{"compound": "Cs2FeGeSe4", "space_group": "C2", "method": "DFT (r2SCAN)", "unit cell volume (Z = 2) [Å³]": 558.9}
{"compound": "face-centered cubic palladium", "method": "DFT (PBEsol)", "conventional cell volume (4 atoms) [Å³]": 58.11}
{"compound": "Ag4ZnS3", "space_group": "P21", "method": "r2SCAN+rVV10", "unit-cell volume (Z = 2) [Å³]": 298.7}
{"compound": "TiSn2O6", "space_group": "P4_2/mnm", "method": "DFT (r2SCAN)", "conventional cell volume [Å³]": 207.5, "number of formula units Z": 2}